L12 CrPt3 in Pm-3m
functional: HSE
magnetic moment: 2.65 μB per formula unit

triiron silicide (Fe3Si) in Pm-3n, no. 223
functional: HSE
net magnetic moment: 8.34 μB per formula unit

Gd2Mg2O5 in Cmcm
functional: r²SCAN
net moment per formula unit: 0.00 μB

cobalt pyrovanadate (Co2V2O7) in C2/c, no. 15
functional: r²SCAN+U
total magnetic moment per formula unit: 0.00 μB

FeSi15H14 in P3, no. 143
functional: r²SCAN
magnetic moment per formula unit: 0.00 μB

κ-carbide Fe3AlC
functional: GGA-PBEsol
magnetic moment: 2.89 μB per formula unit

vanadium oxyphosphate (VO(PO4)) in Cmcm, no. 63
functional: r²SCANh
net magnetisation: 0.00 μB per formula unit

MnPd5Au2 in I4/mmm, no. 139
functional: r²SCAN
net magnetic moment: 0.00 μB per formula unit

NaMgI3 in C2/m, no. 12
functional: r²SCAN
total magnetic moment per formula unit: 0.00 μB

KF2 in P4/mmm
functional: GGA-PBE
magnetic moment: 0.00 μB per formula unit

Li5Nb6O18 in P1, no. 1
functional: r²SCAN
remark: the magnetic order is undecided
magnetic moment: 1.00 μB/formula unit

MgZr2Tl in P4/mmm
functional: r²SCAN
net moment m per formula unit: 0.00 Bohr magnetons